We ran SevenNet-l3i5 (machine-learned potential) on tetragonal tantalum tungsten carbide (TaWC$_2$) in P4/mmm and found that its cell volume V (4 atoms) is 43.72 Å³.
When trigonal Sr$_2$SCl$_2$ in P$\bar{3}$m1 is calculated with r²SCAN+rVV10, the cell volume V is 140.7 Å³ and the number of formula units Z is 1.
When monoclinic FrNa$_2$Be$_6$(BO$_3$)$_5$ in C2 is calculated with DFT (r2SCAN), the cell volume V (58 atoms) is 649.0 Å³ and the volume per atom is 11.19 Å³.
When In4GaAsPSb3 in Cm is calculated with DFT (PBEsol), the cell volume V is 601.5 Å³ and the number of atoms in the cell is 20.